Calculated properties

AsNaSr [P-62m] by HSE06+SOC → intrinsic thermopower at 900 K -673 μV K⁻¹
Ca3Fe2O5F2 [I4/mmm] by WC → magnetization M 0.64 Bohr magnetons per atom
FeGeLi4O6 [C2] by r2SCAN+U → paramagnetic Curie temperature θp 1.8 K
InSe8Ti4 [R-3m] by r2SCAN+rVV10 → In-site Vzz -3.24 ×10²¹ V/m², indium electric field gradient (EFG) asymmetry parameter 0.00, magnitude of CQ(In) 60.5 MHz, highest zero-field quadrupole resonance frequency of the In nuclei 10.1 MHz
ordered RuGe0.4Si0.6 [P4/mmm] by GGA-PBEsol → electronic DOS in a window of about ±0.2 eV centered on the Fermi energy 0.145 states/eV per atom, Hill shear modulus 104.7 GPa, modulus of elasticity (Hill average) 277.0 GPa, c11 500.1 GPa, c12 136.5 GPa, c13 148.5 GPa
CrHf6OsRu4 [Immm] by PET-OMat-S (machine-learned potential) → lowest optical-branch frequency at the BZ center (negative for an imaginary mode) 90.49 cm-1
HfNb3(PO4)6 [R3] by r²SCAN → magnetization 0.024 T
Au3Ca2Zn2 [C2/m] by r²SCAN → rigidity modulus 20.5 GPa, Young's modulus 56.1 GPa, negative ratio of transverse to axial strain 0.37, D_calc 9.26 g/cc, bulk modulus 70.1 GPa, elastic anisotropy index Aᵁ 0.95
NiY2 [C2/m] by r²SCAN → density of states at the Fermi energy 0.85 per eV per atom
Al2Ba2Si2Sr [Immm] by r²SCAN → colour parameter L* 70, a* (CIELAB colour) 3, colour coordinate b* -3, chroma in the CIE L*a*b* colour space 4
weberite-type Ag2O7Te2, p-type carriers by HSE06+SOC (remark: The holes are so heavy that they may hop rather than move in bands, which the calculation assumes) → thermoelectric power (TEP) at 300 K with doping of 1e+18 per cubic centimetre 742 μV K⁻¹, thermoelectric power (TEP) at 300 K with doping of 1e+19 per cubic centimetre 544 μV K⁻¹, thermoelectric power (TEP) at 300 K with doping of 1e+20 per cubic centimetre 346 μV K⁻¹, thermoelectric power (TEP) at 300 K with doping of 1e+21 per cubic centimetre 152 μV K⁻¹
IrRb4S4 [C2/m], lattice parameters set to Cs4IrS4 values by HSE → magnetization M 0.33 Bohr magnetons per atom
AgCeCl6Li [P-31c] by r2SCAN+rVV10 → electron DOS mass mde 48 mₑ, effective DOS Nc (T = 300 K) 8.4e+21 per cm³, energy separation between the two lowest conduction bands 0.00 eV, effective mass of holes 3.7 mₑ, effective hole mass for density of states calculations 6.7 mₑ, effective density of states at the valence band edge at 300 K 4.3e+20 per cm³
BaSi2-type barium digermanide, calculated at 600 K by r²SCAN → phonon thermal conductivity (κph) 0.56 W/m-K, lattice thermal conductivity without isotope scattering 0.57 W/m-K, lattice thermal conductivity at a grain size of 100 nm 0.50 W/m-K, phonon thermal diffusivity Dph 0.42 mm²/s, volumetric specific heat at constant volume 1.34 MJ/(m³ K), mode-heat-capacity-weighted average anharmonic linewidth as a percentage of frequency 5.8
Sc2Se [P63mc] by r²SCAN → lowest optical-branch frequency at the BZ center (negative for an imaginary mode) 58.94 cm-1
sodium iron phosphate (NaFePO4) [Pnma] by r2SCAN+U → me* along a 1.1 mₑ, electron effective mass along c 1.2 mₑ, effective mass of electrons along the crystallographic b axis 1.2 mₑ